Calculated properties

Compound & Symmetry & System & experimental value & Theory & Remark & Result \\
\hline
LiZrPtGa & F-43m & - & - & RPA@r²SCAN & - & formation energy per atom -0.88 eV/atom \\
Hf$_{3}$O & P6$_{3}$22 & - & - & DFT-r2SCAN & - & mean Bader charge on hafnium atoms 0.50 e; mean Bader charge on oxygen atoms -1.51 e \\
HgMg4Te5 & R3m & - & - & r²SCAN+rVV10 & - & m$_{h}$* (harmonic average over directions) 0.259 m_e \\
ZnBeTe$_{2}$ & Cm & at T = 300 K & - & r²SCAN+rVV10 & - & third- to second-order force ratio F$_{3}$/F$_{2}$ in percent at classical thermal displacements 19; percentage contribution of four-phonon processes to the scattering of heat-carrying phonons 10; coherence contribution to lattice thermal conductivity in percent 0.00 \\
monoclinic HfO2 & P21/c & Ba on Hf's site next to interstitial Li & - & DFT-HSE06 & - & binding energy for E$_{F}$ = E$_{v}$ + E$_{g}$/2 (positive means attraction) 0.72 eV \\
SrBiCuS$_{3}$ & P2$_{1}$/m & - & - & DFT-r2SCAN & - & electron DOS mass m$_{de}$ 1.3 m_e; electron effective density of states (Nc) at 300 K 3.7e+19 cm^-3; energy offset of the second conduction band from the first 0.34 eV; hole eff. mass 1.6 m_e; DOS effective mass m*$_{DOS}$ (holes) 5.2 m_e; effective density of states in the valence band at 300 K 3e+20 cm^-3 \\
HfSeHBr & R3m & sheet, 2 layers & - & rVV10 & - & energy of cleavage 0.47 J/m² \\
Ag2TiTe3 & C2/m & - & - & r²SCAN+rVV10 & - & B/G 2.33; speed of sound (longitudinal) 3.13 km s⁻¹; v$_{t}$ 1.64 km s⁻¹; mean acoustic wave velocity 1.83 km s⁻¹; T$_{D}$ 184 K; lower limit of lattice thermal conductivity 0.40 W m-1 K-1 \\
Ca3Cu2Zn2As4 & P-3m1 & Mg on Cu's site, in the growth that favours it most & - & r²SCAN with HSE06 band edges & - & formation energy (E$_{F}$ = E$_{g}$/2) 1.78 eV \\
RaSr$_{2}$P$_{2}$ & P-3m1 & - & - & r²SCAN+rVV10 shifted to the HSE06 gap & - & calculated optical absorption onset relative to E$_{g}$ 0.02 eV; direct absorption onset at α = 10 μm⁻¹ 2.65 eV; absorption coefficient at 589 nm from direct transitions 0.00 per μm; ideal solar cell efficiency η (thickness L = 0.5 μm, direct absorption) 19.1 % \\
Zr$_{6}$C$_{5}$ & C2/m & - & - & DFT-r2SCAN & - & 300 K resistivity of 8-nm-wide square nanowires from r2SCAN, corrected for spin-orbit interaction where applicable 33.6 μΩ·cm; Drude relaxation time at 300 K (r2SCAN, with any spin-orbit correction) 19.0 fs; phonon-limited resistivity at 77 K from the Ziman formula (r2SCAN, including any spin-orbit correction) 1.21 μΩ·cm; plasma energy ħω_p (r2SCAN) 3.55 eV; phonon-limited TCR at 300 K (r2SCAN, including any SOC correction) 0.493 % per K; resistivity along the most resistive direction divided by that along the least resistive (r²SCAN, any spin-orbit correction included) 1.41 \\
ZnTi$_{2}$O$_{4}$ & Fd-3m & - & - & DFT (LDA) & doubtful: it includes the strain energy of another functional's geometry & formation energy per atom -2.87 eV/atom \\
RbTi$_{3}$NbO$_{9}$ & Pmn2$_{1}$ & - & - & r²SCAN shifted to the HSE06 gap & - & index of refraction for a-polarized light (589 nm) 2.17; refractive index at 589 nm for light polarized along b 2.32; refractive index at 589 nm for light polarized along c 2.16 \\
Sr$_{2}$RhAu$_{3}$Ga$_{4}$ & P-4m2 & - & - & DFT-r2SCAN & - & incompressibility 80 GPa \\
C16H10Br12 & P-1 & - & - & r²SCAN+rVV10 & - & formation energy relative to the convex hull 183 meV/atom; E$_{coh}$ 4.28 eV/atom; volumetric mass density 3.05 g/cm^3 \\
beta-uranous-uranic oxide & - & - & - & r²SCAN+rVV10 & - & site magnetic moment (max.) 0.88 μ_B; magnetic polarization J 0.00 T; energy change from FM to the most stable non-FM ordering -7 meV per magnetic atom \\
GeSiC$_{2}$ & R3m & - & - & r²SCAN+rVV10 & - & volume per atom 12.1 Å3/atom \\
V4N3 & I4/mmm & - & - & DFT-HSE06 & - & calculated electronic band gap 0.00 eV \\
Na3In2Hf4N8F & P-3m1 & - & - & DFT-HSE06 & - & calculated minimum direct band gap 3.93 eV; volumetric mass density 8.37 g/cm^3; signed distance to the hull of all other phases (positive above) 85 meV/atom \\
Co$_{2}$Ni$_{4}$Ga$_{2}$C & P4/mmm & - & - & DFT-r2SCAN & - & relative change in magnetic moment per unit volumetric strain, (dM/M)/(dV/V) 7.52; bulk modulus 203 GPa \\
RbRhSe2 & R-3m & - & - & DFT-PBEsol & - & formation energy per atom -0.71 eV/atom \\
Sr$_{5}$Sb$_{3}$F & I4/mcm & (112) surface, terminated by a half layer of Sr$_{2}$F$_{2}$, with Sr beneath, from the bulk band edges & - & DFT-HSE06 & - & VBM depth below vacuum 2.57 eV \\
chalcopyrite ZnGeP2 & I-42d & - & smallest direct gap 2.39 eV (300 K, reflectance spectra) & GW (G₀W₀@r²SCAN) & - & calculated smallest direct gap 2.005 eV \\
Mg$_{2}$Nb$_{2}$O$_{7}$ & C2/m & - & - & DFT-HSE06 & - & calculated electronic band gap 4.98 eV \\